Simulation summary

Calculations on Au₃CsSi (space group C2/m) with r²SCAN yield a density of states at the Fermi level of 0.22 per eV per atom.
With r²SCAN + SOC, we obtain for HgSiAsH (space group P3m1) a spin-orbit-induced spin splitting in the valence band of 1 meV, a CB spin splitting of 0.00 meV and a spin-splitting strength α in the conduction band of 0.09 eV Å.
Calculations on Bi₂Ca₂Ba (space group P-3m1) (temperature: 300 K) with r²SCAN+rVV10 yield a κL of 3.0 W/mK, a monoisotopic lattice thermal conductivity of 3.0 W/mK, a κL at 100 nm grain size of 2.0 W/mK, a lattice contribution to the thermal diffusivity of 3.0 mm²/s, a volumetric specific heat at constant volume of 1.01 MJ/(m³ K) and a heat-capacity-weighted anharmonic linewidth (% of frequency) of 1.2.
Calculations on Hf9Zr5Ge2O32 (space group P1) with HSE06 yield a calculated minimum direct band gap of 5.32 eV, a calculated density of 8.11 g/cm3 and an energy above the convex hull of competing phases of 36 meV per atom.
With r²SCAN+U, we obtain for PdFe₂MgO₆ (space group R3) a net magnetic moment μ of 0.00 μB per atom.
With HSE06, we obtain for the Nb₄SrBaO₁₂ (211) surface (space group P4/mmm) (outermost layer a half layer of O, subsurface 2 Nb, from the bulk band edges) a surface electron affinity (EA) of 4.68 eV.
Calculations on InTlRbCsO₄ (space group P2/m) with r²SCAN (remark: doubtful) yield a hole effective mass (harmonic mean over directions) of 1.282 m0.
With r²SCAN+U, we obtain for FePO4·2H2O (space group P21/c) a m* of holes at 8° from the a-axis of 3.1 m0, an effective mass of holes in the b direction of 8.7 m0 and a hole mass 8° off the ab-plane normal of 9.2 m0.